Simulation summary

Within r2SCAN+rVV10, Fr<sub>6</sub>SnCl<sub>8</sub> in R-3 is found to have a distance to the next valence band of 1.16 eV.
Within r2SCAN+rVV10, CsAgDyCl<sub>5</sub> in C2/c is found to have a distance to the next valence band of 0.11 eV.